Computed values

r²SCAN run on VRh2Zn (space group I4/mmm) finished: calculated energy gap = 0.00 eV
HSE run on sodium hexachloroplumbate(IV) (space group P-31m) finished: calculated energy gap = 2.33 eV